Simulation summary

[DFT-r2SCAN] Sr₂NBr (R-3m): valence-band separation E_v1 − E_v2 = 0.00 eV
[r²SCAN+rVV10] CaSe (P6₃/mmc): valence-band separation E_v1 − E_v2 = 0.00 eV
[r²SCAN+rVV10] KNa2SbCl6 (R3): valence-band separation E_v1 − E_v2 = 1.08 eV
[r²SCAN+rVV10] K3MgCd2Cl9 (P-3m1): valence-band separation E_v1 − E_v2 = 0.00 eV
[DFT-r2SCAN] chalcopyrite ZnSiAs₂: valence-band separation E_v1 − E_v2 = 0.06 eV
[r²SCAN+rVV10] Rb₂K₃InI₆ (C2/m): valence-band separation E_v1 − E_v2 = 0.95 eV
[r²SCAN+rVV10] RbNaSrCl₄ (P2₁/m): valence-band separation E_v1 − E_v2 = 0.01 eV
[DFT-r2SCAN] SrPa₂N₄ (Cmcm): valence-band separation E_v1 − E_v2 = 0.40 eV
[DFT-r2SCAN] NaBaCuO₂ (P2/c): valence-band separation E_v1 − E_v2 = 0.00 eV
[DFT-r2SCAN] NaCaBe₂(BO₃)₂F (Cc): valence-band separation E_v1 − E_v2 = 0.03 eV
[r²SCAN+rVV10] CsSrDyCl6 (P312): valence-band separation E_v1 − E_v2 = 0.00 eV
[r²SCAN+rVV10] C₁₈H₁₈ClNO (P-1): valence-band separation E_v1 − E_v2 = 0.06 eV